Computed values

VIrCoGa [F-43m] was studied in SevenNet-l3i5 (machine-learned potential), where its cell volume V (16 atoms) equals 211.4 Å³.

Sc$_{3}$ZnC [No. 221] was studied in AM05, where its unit cell volume (Z = 1) equals 88.66 Å³.

Cs$_{4}$PbSnGe$_{2}$ [No. 82] was studied in r2SCAN+rVV10, where its cell volume V (64 atoms) equals 2653 Å³.

MgHgZn$_{2}$Se$_{4}$ [No. 121] was studied in PET-OMat-S+D3(BJ) (machine-learned potential), where its cell volume equals 400.4 Å³, its number of atoms in the cell equals 16 and its volume per atom equals 25.02 Å³.

Within revPBE0, KNO2 [Imm2] is found to have a unit cell volume of 161.4 Å³, a number of formula units Z of 2 and a volume per atom of 20.18 Å³.

Na$_{2}$O [No. 166] was studied in hybrid DFT (HSE06), where its unit-cell volume (hexagonal axes) equals 309.7 Å³ and its number of atoms in the cell equals 18.

GaScIn$_{2}$N$_{4}$ [No. 65] was studied in DFT (r2SCAN), where its volume of the conventional unit cell equals 185.1 Å³ and its number of formula units Z equals 2.

BaZn2Sn [R-3m] was studied in r2SCAN+SOC, where its conventional cell volume (hexagonal axes) equals 327.4 Å³ and its number of atoms in the cell equals 12.

Within DFT (PBEsol), InGaNAs [No. 6] is found to have a cell volume V (Z = 2) of 148.4 Å³.

Within DFT (r2SCAN), WBe$_{2}$ [No. 227] is found to have a unit cell volume (Z = 8) of 249.1 Å³.

Li$_{8}$SeS$_{3}$ [No. 221] was studied in MACE-MPA-0 (machine-learned potential), where its volume of the unit cell equals 196.2 Å³ and its number of formula units Z equals 1.

La$_{4}$AsP$_{2}$Te [No. 10] was studied in r2SCAN+rVV10, where its unit cell volume equals 235.8 Å³ and its number of atoms in the cell equals 8.

Within DFT (r2SCAN), Pd$_{7}$Se$_{2}$ [No. 14] is found to have a conventional cell volume of 285.5 Å³, a number of formula units Z of 2 and a volume per atom of 15.86 Å³.

TaSiC$_{2}$ [No. 156] was studied in DFT (PBEsol), where its cell volume V equals 146.0 Å³ and its number of formula units Z equals 3.

NbNi$_{4}$ [No. 87] was studied in PET-OMat-S (machine-learned potential), where its unit cell volume equals 121.1 Å³, its number of atoms in the cell equals 10 and its volume per atom equals 12.11 Å³.

CsLaVSe$_{4}$ [No. 11] was studied in r2SCAN+rVV10, where its cell volume (14 atoms) equals 445.5 Å³.

Within PET-OMat-S (machine-learned potential), TaNb$_{2}$TiC$_{4}$ [No. 156] is found to have a conventional cell volume of 103.5 Å³ and a number of formula units Z of 1.

Within PET-MAD-S 1.6+D3(BJ) (machine-learned potential), WMo$_{3}$Se$_{8}$ [No. 187] is found to have a unit cell volume of 249.4 Å³ and a number of atoms in the cell of 12.

Within DFT (r2SCAN), FePtBi$_{6}$ [No. 12] is found to have a conventional cell volume (Z = 4) of 900.4 Å³.

Ca$_{3}$Pm$_{2}$UAs$_{6}$ [No. 12] was studied in r2SCAN+rVV10, where its unit cell volume equals 620.9 Å³ and its number of formula units Z equals 2.

Within DFT (PBE), WP [No. 225] is found to have a unit cell volume (8 atoms) of 122.4 Å³.

Within DFT (r2SCAN), HfTiSiGe [No. 51] is found to have a cell volume V of 134.3 Å³, a number of formula units Z of 2 and a volume per atom of 16.78 Å³.

Within hybrid DFT (HSE06), Ti$_{5}$Ru [No. 65] is found to have a cell volume of 194.0 Å³ and a number of atoms in the cell of 12.

Within r2SCAN+rVV10, CaYbAt$_{4}$ [No. 10] is found to have a unit cell volume (Z = 1) of 255.4 Å³.